We ran MACE-MPA-0 (machine-learned potential) on BaCu₂O₂ (space group I4/mmm) and found that its lowest optical-branch frequency at the BZ center (negative for an imaginary mode) is -172.5 cm^-1.
We ran r²SCAN+rVV10 on Cl₃Tl (space group P6₃/m) and found that its calculated density is 4.61 g cm⁻³ and its cohesive energy Ec is 2.42 eV per atom. In experiments on Cl3Tl (C2/m), the density is 4.7 g/cm³ (298 K) and the cohesive energy is 2.23 eV per atom (heats of formation).
We ran r²SCAN on the (001) surface of LiBaPd (space group P4/nmm) and found that its surface formation energy is 0.32 J m-2.
When Cs₃F₆La (space group Fm-3m) is calculated with GGA-PBE, the average volume per atom is 27.9 Å3/atom.
When MoRuB (space group P-62m) is calculated with r²SCAN, the bulk modulus K is 320 GPa.
We ran rSCAN on hexagonal diamond Si (space group P6₃/mmc) (+2.4% uniaxial deformation along [11-20]) and found that its strain energy is 6.334 meV/atom and its uniaxial normal stress (compression negative) is 4.170 GPa.
We ran r²SCAN on F₂₄Lu₈O₁₂Os₃ (space group P-4m2) (remark: without LO-TO splitting) and found that its highest phonon wavenumber at q = 0 (without LO–TO splitting) is 1035 cm^-1.
When beta-GaSe is calculated with r²SCAN with independent particles and vdW-DF-cx's gap, the electronic contribution to the relative permittivity at the independent-particle level is 8.67 and the polarization anisotropy of the absorption onset is 1.12 eV. As measured, it has an electronic permittivity of 5.76 (hexagonal, along c).